First-principles data

r²SCAN predicts that infinite-layer CaCuO₂ has a single-axis rms displacement u_rms (Ca, 0 K) of 0.047 Å, a single-axis rms displacement u_rms (Cu, 0 K) of 0.039 Å and a single-axis rms displacement u_rms (O, 0 K) of 0.060 Å.
r2SCAN+rVV10 predicts that PtSnSe4 [P2/m] has a single-axis rms displacement u_rms (Pt, 0 K) of 0.029 Å, a single-axis rms displacement u_rms (Sn, 0 K) of 0.038 Å and a single-axis rms displacement u_rms (Se, 0 K) of 0.040 Å.
r²SCAN gives gallium orthotantalate [Cmmm, no. 65] a single-axis rms displacement u_rms (Ga, 0 K) of 0.037 Å, a single-axis rms displacement u_rms (Ta, 0 K) of 0.029 Å and a single-axis rms displacement u_rms (O, 0 K) of 0.052 Å.
r²SCAN gives Pd₂Al [Pnma, no. 62] a single-axis rms displacement u_rms (Pd, 0 K) of 0.037 Å and a single-axis rms displacement u_rms (Al, 0 K) of 0.053 Å.